Computed values

compound & symmetry & method & unit-cell volume (hexagonal axes, 12 atoms) [Å³] \\
\hline
EuCN2 & R-3m & GGA-PBE & 201.2 \\